Calculated properties

Crystal & Symmetry & Theory & Result \\
\hline
TlMnGaF6 & P312 & r2SCAN+U & ab-plane hole mass 8.9 m_e; hole eff. mass (c direction) 8.7 m_e \\
Cu3TiO4 & P2_1/c & r2SCAN+U & m_h* (7° from c*) 1.3 m_e; hole effective mass along the b axis 7.4 m_e; hole effective mass at 7° from the a axis 9.1 m_e \\